Computed values

Q: What does r2SCAN+rVV10 give for orthorhombic Cs2MnSnTe4 (space group No. 70)?
A: The elastic constant (C44) is 3.4 GPa, the elastic constant (C55) is 5.5 GPa and the elastic constant (C66) is 8.4 GPa.

Task: estimate the r²SCAN result for tetragonal Ga4Rh2Ru (space group No. 139).
Answer: elastic constant (C11) 273 GPa, elastic constant (C12) 129 GPa, elastic constant (C13) 148 GPa, elastic constant (C33) 228 GPa, elastic constant (C44) 96.9 GPa and elastic constant (C66) 88.7 GPa